First-principles data

Within vdW-DF3-opt2, PdPt$_3$Si$_2$ (Cm, No. 8) (remark: doubtful: it includes the strain energy of another functional's geometry) is found to have a formation energy of -0.66 eV/atom.
Within DFT (r2SCAN), AlZn$_2$ (P-3m1, No. 164) is found to have a states at the Fermi level per eV per atom of its element (Zn 3d) of 0.008 and a states at the Fermi level per eV per atom of its element (Al 3p) of 0.21.
vasilite (Pd$_{16}$S$_7$) was studied in DFT (r2SCAN), where its plasma energy equals 1.9 eV, its root mean square Fermi speed equals 0.18 ×10⁶ m/s, its coupling weighted logarithmic mean phonon energy equals 12 meV, its coupling weighted root mean square phonon energy equals 18 meV, its lambda times mean square phonon energy equals 180 meV² and its phonon energy below which half of lambda lies equals 10 meV.
Within DFT (r2SCAN), DyNiSb$_2$(101) surface (P4/nmm, No. 129) (Sb-terminated, with NiSb beneath) is found to have a surface energy of 0.81 J/m2.
Sr7Pd2Ag2 (Imm2) was studied in DFT (r2SCAN), where its permittivity at 633 nm (ε1) equals -7.6 and its permittivity at 633 nm (ε2) equals 7.9.
Ir$_2$PtZn$_3$Zr$_3$ (P-62m, No. 189) was studied in DFT (r2SCAN), where its permittivity at 633 nm (ε1) equals 4.9 and its permittivity at 633 nm (ε2) equals 16.
Nb$_5$Ru (P4/mmm, No. 123) (under uniaxial strain of +0.8% in the [100] direction) was studied in mBEEF, where its volume equals 16.8 Å³/atom.
Within DFT (r2SCAN), AuPtSr$_2$ (Amm2, No. 38) is found to have a unscreened plasma energy of free electrons of 4.13 eV, a least unscreened plasma energy over polarisations of 3.21 eV, a lowest plasmon of 1.17 eV, a width of clear window above plasmon of 0.00 eV, a sunlight absorbed by an opaque piece of 54 % and a daylight through a 10 nm film of 35 %.
Within hybrid DFT (HSE06), BaBiFMg(101) surface (P4/nmm, No. 129) (Bi-terminated, with MgF beneath, from the bulk band edges) is found to have a surface electron affinity of 3.14 eV.
Within r²SCAN+rVV10, As$_2$SSe$_2$ (R-3m, No. 166) is found to have a shear modulus of 26.9 GPa, a Young's modulus of 66.3 GPa, a Poisson ratio of 0.23, a density of 5.10 g/cm³, a hydrostatic bulk modulus of 34.7 GPa and a universal anisotropy index of 2.7.
Within r²SCAN+SOC, conduction electrons in Ag$_2$CdGeS$_4$ (I-42m, No. 121) is found to have a Seebeck coefficient at 900 K (doping 1e+18 per cm³) of -407 μV/K, a Seebeck coefficient at 900 K (doping 1e+19 per cm³) of -227 μV/K and a Seebeck coefficient at 900 K (doping 1e+20 per cm³) of -86 μV/K.
F$_6$K$_2$LiPd (I4/mmm, No. 139) was studied in r²SCAN shifted to the HSE06 gap, where its theoretical onset above band gap equals 0.61 eV, its onset of direct absorption at 10 per μm equals 3.45 eV, its direct absorption at 589 nm equals 0.00 per μm and its efficiency of an ideal solar cell 0.5 μm thick by direct absorption equals 1.6 %.